ZrFe6Sn6 (P6/mmm); DFT-r2SCAN; magnitude of the Fe spin magnetic moment with spin-orbit coupling 2.71 Bohr magnetons
Cr3NiIr4 (I4/mmm); DFT-r2SCAN; magnitude of the Ni spin magnetic moment with spin-orbit coupling 0.45 Bohr magnetons
SrPaCl6 (C2/m); r²SCAN+rVV10; magnitude of the Pa spin magnetic moment with spin-orbit coupling 0.86 Bohr magnetons; net spin moment μS from a spin-orbit calculation 0.94 μB per formula unit
BiPtCr2O8 (Cmmm); r²SCAN+U; magnitude of the Cr spin magnetic moment with spin-orbit coupling 2.29 Bohr magnetons; net spin moment μS from a spin-orbit calculation 5.02 μB per formula unit